{"formula": "LiIO3 (β, P42/n, 40 atoms per cell, 298 K)", "source": "lab-measured", "unit cell volume [Å³]": 583.3}